r²SCAN gives orthorhombic FeMnHf (Imma) a calculated E$_{gap}$ of 0.00 eV.
r²SCAN+U predicts that tetragonal RaCo$_2$CmO$_5$ (P4/mmm) has a calculated E$_{gap}$ of 0.00 eV.
r²SCAN gives monoclinic TiCa$_2$Na$_4$P$_4$ (Cc) a calculated E$_{gap}$ of 1.64 eV.
HSE06 gives triclinic Np$_3$LiCs$_2$S$_8$ (P1) a calculated E$_{gap}$ of 1.38 eV.
HSE06 predicts that FeNi (Pnma) has a calculated E$_{gap}$ of 0.00 eV.
r²SCAN gives tetragonal Zn$_6$AgNiRh$_4$ (I4/mmm) a calculated E$_{gap}$ of 0.00 eV.
HSE06 gives hexagonal OsTiP (P-62m) a calculated E$_{gap}$ of 0.00 eV. When it is measured, the band gap is 0 eV (C22 (Fe2P type), a metal, no gap).
HISS gives tetragonal HfSiO$_4$ (I4$_1$/a) (lattice fixed to that of TiSiO$_4$) a calculated E$_{gap}$ of 8.11 eV. Experiment gives unstrained HfSiO4 (amorphous) a band gap of 6.0 eV.
PBEsol predicts that La3GeS2 (C2/m) (C2/m order) has a calculated E$_{gap}$ of 0.00 eV.
HSE06 gives monoclinic Sc$_2$Si$_2$O$_7$ (P2$_1$/c) a calculated E$_{gap}$ of 6.64 eV.
LDA gives trigonal Zn$_6$Cd$_2$S$_5$Te$_3$ (P3m1) a calculated E$_{gap}$ of 0.00 eV.
HSE06 predicts that tetragonal Sr$_2$OTe (P4/nmm) has a calculated E$_{gap}$ of 1.89 eV.
r²SCAN+U predicts that monoclinic MnCu$_2$Cl$_6$ (P2$_1$/c) has a calculated E$_{gap}$ of 0.33 eV.
HSE06 gives monoclinic Fe$_2$Fr$_3$Cl$_8$ (C2/m) a calculated E$_{gap}$ of 0.00 eV.
SG4 predicts that Rb3CuI2 (Immm) (+1% biaxial strain in the (001) plane) has a calculated E$_{gap}$ of 2.33 eV.
r²SCAN gives the (100) surface of Rh2InP (Pmmn) (5.3 Å film) a calculated E$_{gap}$ of 0.00 eV.
DD-r²SCANH gives orthorhombic Au$_2$Cs$_3$Cl (Immm) a calculated E$_{gap}$ of 4.15 eV.
r²SCAN+rVV10 predicts that Ba2Se (P-3m1) has a calculated E$_{gap}$ of 0.00 eV.
r²SCAN gives tetragonal Pt$_4$Pd$_2$Y$_2$P (I4/mmm) a calculated E$_{gap}$ of 0.00 eV.
DD-r²SCANH with spin-orbit coupling predicts that monoclinic TiHf$_5$Ba$_6$O$_{18}$ (C2/m) has a calculated E$_{gap}$ of 5.04 eV.
HSE06 gives orthorhombic C$_3$H$_7$NO$_4$ (Pna2$_1$) a calculated E$_{gap}$ of 4.92 eV.
LDA gives cubic Ir$_4$N (Pm-3m) a calculated E$_{gap}$ of 0.00 eV.
HSE06 gives monoclinic IrNaF$_6$ (C2/m) a calculated E$_{gap}$ of 1.99 eV.
B3LYP predicts that tetragonal PdCs$_2$Se$_8$ (I4$_1$/acd) has a calculated E$_{gap}$ of 2.53 eV.
r²SCAN+rVV10 predicts that trigonal V$_3$SCl$_7$ (P3m1) has a calculated E$_{gap}$ of 0.35 eV.
HSE06 gives monoclinic GaMgF$_5$ (C2/c) ((100) biaxial strain, ε = -3.6%) a calculated E$_{gap}$ of 8.10 eV.
HSE06 predicts that orthorhombic AgCsPH (Pnma) has a calculated E$_{gap}$ of 2.63 eV.
GW (G₀W₀@r²SCAN) predicts that orthorhombic GaIn$_2$As$_3$ (Imm2) (start: r²SCAN) has a calculated E$_{gap}$ of 0.49 eV.
BEEF-vdW predicts that orthorhombic CuZr (Cmmm) (remark: doubtful: it relaxed to a cell whose proportions differ from the given one's by over 8%) has a calculated E$_{gap}$ of 0.00 eV.
r²SCAN gives orthorhombic Zn$_3$Au$_2$Mg (Immm) a calculated E$_{gap}$ of 0.00 eV.
HSE06 gives tetragonal Mo$_2$SrSi$_2$C (P4/mmm) (+1.2% shear deformation between [100] and [001]) a calculated E$_{gap}$ of 0.00 eV.
HSE06 gives tetragonal CoAgB (P4/nmm) a calculated E$_{gap}$ of 0.00 eV.